Q: What does DFT-PBEsol give for orthorhombic ordered AlSe₀.₅S₀.₅ (space group Pmn2₁) (remark: doubtful)?
A: The conventional cell volume is 193.8 Å³ and the number of atoms in the cell is 8.

Task: estimate the DFT-PBEsol result for orthorhombic yttrium scandium indium nitride Y₂ScInN₄ (space group Pmm2).
Answer: cell volume (8 atoms) 104.7 Å³ and volume per atom 13.09 Å³